DFT results

Task: estimate the r2SCAN+U result for MgFeGaO4 (space group P4122).
Answer: magnetic moment per formula unit 0.00 μB

Task: estimate the DFT-r2SCAN result for KBe2Bi2 (space group No. 139).
Answer: total magnetization 0.00 μB per formula unit

Task: estimate the DFT-r2SCAN result for Rb2Mo3O10 (space group Pnma).
Answer: total magnetic moment 0.00 μB/formula unit

Q: What does DFT-r2SCAN give for CoAgAl2 (space group No. 123) (remark: other calculations of this phase find no net moment)?
A: The magnetic moment per formula unit is 0.60 μB.